Calculated properties

YCuSc<sub>4</sub>S<sub>8</sub> (R3m, #160) was studied in DFT (r2SCAN), where its bulk elastic modulus equals 75 GPa. Within PET-MAD-S 1.6 (machine-learned potential), Ga<sub>2</sub>B<sub>2</sub>P<sub>3</sub>Sb (R3m, #160) is found to have a bulk elastic modulus of 102 GPa. Within DFT (PBEsol), BaTeWO<sub>6</sub> (P3, #143) is found to have a bulk elastic modulus of 50 GPa. Within DFT (r2SCAN), CrRu<sub>3</sub> (Imm2, #44) is found to have a bulk elastic modulus of 264 GPa. Within r2SCAN+U, Co<sub>2</sub>SiO<sub>4</sub> (Fd-3m, #227) is found to have a bulk elastic modulus of 212 GPa. When it is measured, the bulk modulus is 206 GPa (spinel, static compression XRD). Within HSE03, Ga<sub>3</sub>Ge (Fm-3m, #225) is found to have a bulk elastic modulus of 59 GPa. Within MACE-MPA-0 (machine-learned potential), Sc4Ir2Au (R-3m) is found to have a bulk elastic modulus of 110 GPa. Within DFT (r2SCAN), HfZn<sub>4</sub> (Imma, #74) is found to have a bulk elastic modulus of 107 GPa. Sc5HfTi2N8 (P2/m) was studied in DFT (r2SCAN), where its bulk elastic modulus equals 239 GPa. Within PET-OMat-S+D3(BJ) (machine-learned potential), Hf<sub>2</sub>Sn<sub>2</sub>Se<sub>5</sub>S<sub>3</sub> (Cm, #8) is found to have a bulk elastic modulus of 36 GPa. LiBi<sub>2</sub>VO<sub>6</sub> (Cc, #9) was studied in r2SCAN+rVV10, where its bulk elastic modulus equals 52 GPa. PaZr<sub>3</sub>Re<sub>6</sub>Os<sub>2</sub> (P3m1, #156) was studied in DFT (r2SCAN), where its bulk elastic modulus equals 259 GPa. ordered Hg<sub>0.8</sub>Zn<sub>0.2</sub>S (I-4m2, #119) was studied in Stillinger-Weber (force field), where its bulk elastic modulus equals 72 GPa. Within DFT (r2SCAN), YScNb<sub>2</sub>Ge<sub>2</sub> (P4mm, #99) is found to have a bulk elastic modulus of 112 GPa. Y<sub>4</sub>CI<sub>5</sub> (C2/m, #12) was studied in r2SCAN+rVV10, where its bulk elastic modulus equals 32 GPa. Within DFT (r2SCAN), MgAl<sub>7</sub> (Fm-3m, #225) is found to have a bulk elastic modulus of 84 GPa.